Simulation summary

BLYP gives cassiterite (SnO₂) (initially in the rutile phase) a calculated lowest direct band-gap energy E_dir of 0.359 eV. When it is measured, the band gap is 3.6 eV (n-type).
r2SCAN, harmonic gives SrNiSi3 (space group I4mm) (element: Ni) a lowest Γ-point optical phonon frequency (r2SCAN, negative if imaginary) of 149 cm-1, a largest vibrational wavenumber at the Brillouin-zone centre (r2SCAN, LO shift omitted) of 352 cm-1, a lowest r2SCAN vibrational frequency among modes that double the unit cell (negative for an imaginary mode) of 107 cm-1, a largest imaginary phonon frequency (r2SCAN, given as negative, 0 if none) of 0 cm-1, a maximum phonon frequency (r2SCAN) of 352 cm-1 and an average phonon frequency (r2SCAN) of 220 cm-1.
DFT (r2SCAN) gives Hf3Rh5 (space group Pbam) a ⟨ε_2^inter⟩ (λ = 800–2500 nm) of 38.9, an average C_abs/V of a small sphere in water (λ = 700–1350 nm) of 4.2 μm² per μm³ and an average C_abs/V of a small sphere in water (λ = 400–700 nm) of 11.9 μm² per μm³.
DFT (LDA) predicts that Na₂In₂Se₃S (space group #8) (remark: doubtful) has an average electron effective mass of 0.34 m_0.
rev-vdW-DF2 gives ZrTaNb₂N₄ (space group #187) an average DOS within approximately ±0.2 eV of the Fermi level of 0.214 states/eV per atom.
DFT-PBEsol gives Be₂C (space group #225) (under 20 GPa pressure) a minimum optical phonon frequency ω_min at the Γ point (imaginary modes negative) of 757.1 cm-1, a mean κ_lat (T = 300 K) of 175.6 W/(m·K) and an average κ_L at 300 K (isotopically pure) of 178.7 W/(m·K). In experiments on Be2C (CaF2 type, Fm-3m) at ambient pressure, the thermal conductivity is 21 W/(m K).
DFT (r2SCAN) gives YVO4 (space group I41/amd) a ρ of 4.24 g/cc, an energy above the convex hull of competing phases of -200 meV atom⁻¹ and a cohesive energy of the solid of 6.65 eV/atom. When YVO4 (I41/amd) is measured, the density is 4.23 g/cm³ (zircon, single crystal).
r2SCAN+rVV10 predicts that HfZrSe₄S₂ (space group #6) has a formation energy per atom of -1.30 eV/atom.
MACE-MPA-0+D3(BJ) (machine-learned potential) gives a sheet of Ga4TeSe3 (space group Cm) (2 layers) an energy of cleavage of 0.35 J/m2.
DFT-PBEsol predicts that rhombohedral KNbO₃ has a Debye temperature Θ_D from the average sound velocity of 449.8 K.
hybrid DFT (HSE06) predicts that SrSc₂Se₄ (space group #62) has a calculated electronic band gap of 1.80 eV.
r2SCAN with the coupling to phonons predicts that LiTc₃Pd₂ (space group #187) has an electronic heat capacity coefficient γ_el (r2SCAN functional) of 28.42 mJ/(mol K²).
hybrid DFT (HSE06) gives LuMgCuAs2 (space group P3m1) an atomic volume of 20.2 Å^3/atom.
DFT-PBE gives α-Al an average DOS within approximately ±0.2 eV of the Fermi level of 0.408 states/eV per atom and an average v_F of 14.18 10⁵ m/s.
r2SCAN+rVV10 gives NbSe₂S₂ (space group #2) a ρ of 4.49 g/cc, an energy above the convex hull of competing phases of 47 meV atom⁻¹ and a cohesive energy of the solid of 4.35 eV/atom.
DFT (r2SCAN) gives Y₂Pt₃Si (space group #191) a formation energy per atom of -1.22 eV/atom.